First-principles data

Compound & Space group & Method & Remark & Result \\
\hline
B20 GaPd & - & HSEsol & - & cell volume 114.9 Å³; number of atoms in the cell 8 \\
YIn2GaN4 & P3m1 & LAK & - & unit-cell volume (8 atoms) 125.7 Å³ \\
tetragonal InY₂CaN & P4/mmm, No. 123 & DFT (r2SCAN) & - & conventional cell volume 112.9 Å³; number of formula units Z 1; volume per atom 22.59 Å³ \\
Lu7Te8I5 & Cm & r²SCAN+D4 & - & cell volume 1442 Å³; number of formula units Z 2 \\
tetragonal silicon carbide & P4̄m2, No. 115 & PET-OMAD-S (machine-learned potential) & - & unit cell volume 84.99 Å³; number of formula units Z 4 \\
hexagonal Bi₂PdZr₆ & P6̄2m, No. 189 & DFT (r2SCAN) & - & unit cell volume 204.9 Å³; number of atoms in the cell 9 \\
orthorhombic Ni₂CuCsS₄ & Cmmm, No. 65 & DFT (r2SCAN) & - & conventional cell volume (16 atoms) 384.5 Å³ \\
SrLaNiO4 & Cmcm & DFT (PBE) & - & cell volume 368.4 Å³; number of formula units Z 4 \\
tetragonal Sr₂SeS & P4/mmm, No. 123 & DFT (PBE) & - & cell volume V 118.1 Å³; number of formula units Z 1 \\
rhombohedral Mn₃CaO₆ & R3, No. 146 & PET-OMat-S (machine-learned potential) & - & volume of the conventional unit cell (hexagonal axes) 340.8 Å³; number of formula units Z 3 \\
trigonal Ga₃InP₂Sb₂ & P3m1, No. 156 & DFT (PBEsol) & - & unit-cell volume 204.4 Å³; number of formula units Z 1 \\
Zr3Hf2TiGe2P & Amm2 & DFT (r2SCAN) & - & unit cell volume (18 atoms) 335.0 Å³ \\
TlAgTe & Pnma & DFT (r2SCAN) & - & unit-cell volume (12 atoms) 342.1 Å³ \\
rhombohedral HfSrSb₂ & R3̄m, No. 166 & DFT (PBEsol) & - & volume of the conventional unit cell (hexagonal axes) 346.5 Å³; number of formula units Z 3 \\
orthorhombic Zn₄Cu₂AuPt & Pmmm, No. 47 & DFT (PBE) & - & unit cell volume (Z = 1) 113.5 Å³ \\
SrAuSn2 & P21/m & DFT (r2SCAN) & - & unit cell volume 220.1 Å³; number of formula units Z 2; volume per atom 27.51 Å³ \\
defect chalcopyrite HgAl2Se4 & I-4 & DFT (r2SCAN) & - & unit cell volume (Z = 2) 365.3 Å³ \\
NaAlTe2 & I-42d & PBEsol+D3(BJ) & doubtful: it relaxed to a cell whose proportions differ from the given one's by over 8% & cell volume 485.3 Å³; number of formula units Z 4 \\
hexagonal Ni₂NBr & P6̄m2, No. 187 & DFT (PBE) & - & cell volume 51.21 Å³; number of atoms in the cell 4 \\
tetragonal Li₂SrO₂ & I4₁/amd, No. 141 & hybrid DFT (HSE06) & - & cell volume 272.7 Å³; number of atoms in the cell 20 \\
tetragonal CoFeLuSi₂ & I4̄m2, No. 119 & DFT (r2SCAN) & - & volume of the conventional unit cell (Z = 2) 140.4 Å³ \\
alpha-rubidium azide & - & DFT (LDA) & - & conventional cell volume 269.0 Å³; number of formula units Z 4; volume per atom 16.82 Å³ \\
SnPb3Se4 & Cmmm & DFT (PBE) & - & unit cell volume (16 atoms) 469.4 Å³; volume per atom 29.34 Å³ \\
monoclinic Ni₃Lu₂La₂O₉ & C2/m, No. 12 & DFT (r2SCAN) & - & conventional cell volume (32 atoms) 396.8 Å³; volume per atom 12.40 Å³ \\